DFT results

r2SCAN gives Ag2CdSiTeS3 (Cm) a VBM shift per unit temperature at 300 K excluding lattice expansion of 0.15 meV/K, a fixed-lattice zero-point renormalisation of the valence band edge of 40 meV and a fixed-lattice ΔE_VBM(300 K) of 68 meV.